DFT results

With DFT (r2SCAN), we obtain for Ga2YBa3O8 in C2/m a number of electrons in occupied 5p states per Ba atom of 5.9, a DOS-weighted average of E − E_VBM over occupied Ba 5p states of -10.57 eV, a number of electrons in occupied 4d states per Y atom of 1.3, a DOS-weighted average of E − E_VBM over occupied Y 4d states of -2.02 eV, a number of electrons in occupied 4s states per Ga atom of 0.5 and a DOS-weighted average of E − E_VBM over occupied Ga 4s states of -4.92 eV.
Calculations on Cu interstitial at the C49-TiSi2(021)/Si(110) interface (1.19×10¹⁴ cm⁻²) with hybrid DFT (HSE06) (remark: another sort of site lies lower; the contact is strongly strained; an idealized interface; the same calculation in r2SCAN failed its lab check) yield an impurity energy at the interface relative to the Si interior of -2.04 eV, an energy change on moving the dopant from bulk C49-TiSi2 to the interface of -1.80 eV and a transfer energy of the impurity from bulk Si to bulk C49-TiSi2 of -0.24 eV.